Calculated properties

Within HISS, monoclinic Pb2HgICl3 (space group Cm, #8) is found to have a cell volume V (Z = 2) of 557.4 Å³.
tetragonal AuNaC2 (space group P4/mmm, #123) was studied in r²SCAN, where its cell volume V equals 72.32 Å³, its number of formula units Z equals 1 and its volume per atom equals 18.08 Å³.
RbLiLa2Te4 (space group Cmcm) was studied in r²SCAN+rVV10, where its cell volume V equals 1162 Å³, its number of formula units Z equals 4 and its volume per atom equals 36.32 Å³.
monoclinic Sn3Se4 (space group C2/m, #12) was studied in GGA-PBEsol, where its cell volume V equals 382.3 Å³, its number of atoms in the cell equals 14 and its volume per atom equals 27.31 Å³.